Computed values

At the HSE06 hybrid DFT level, a random alloy of Mg0.143Zn0.857V2O6 (space group C2/m) shows a gaps to the conduction edge at other points (zone-boundary point k = (0.5, 0.5, 0)) of 3.90 eV, a gaps to the conduction edge at other points (near k = (0.47, 0.36, 0.34)) of 3.90 eV, a gaps to the conduction edge at other points (zone-boundary point k = (0, 0, 0.5)) of 3.97 eV, a gaps to the conduction edge at other points (near k = (0.83, 0, −0.24)) of 4.22 eV and a gaps to the conduction edge at other points (zone-boundary point k = (1, 0, −0.5)) of 4.26 eV.

According to HSE06 hybrid DFT, a randomly mixed alloy of Hf<sub>x</sub>Zr<sub>1−x</sub>S<sub>3</sub> (x = 0.633) (space group P2<sub>1</sub>/m, #11) has a gaps to the conduction edge at other points (Γ) of 2.00 eV, a gaps to the conduction edge at other points (zone-boundary point k = (0.5, 0, 0)) of 2.34 eV and a gaps to the conduction edge at other points (zone-boundary point k = (0.5, 0, −0.5)) of 2.44 eV.

At the HSE06 hybrid DFT level, a randomly mixed alloy of HgSe<sub>1−x</sub>Te<sub>x</sub> (x = 0.881) (space group P3<sub>2</sub>21, #154) shows a gaps to the conduction edge at other points (M) of 1.18 eV.

According to HSE06 hybrid DFT, a randomly mixed alloy of Y<sub>x</sub>Bi<sub>1−x</sub>VO<sub>4</sub> (x = 0.125) (space group I4<sub>1</sub>/amd, #141) has a gaps to the conduction edge at other points (Γ) of 4.21 eV and a gaps to the conduction edge at other points (near k = (0, 0, 0.19)) of 4.30 eV.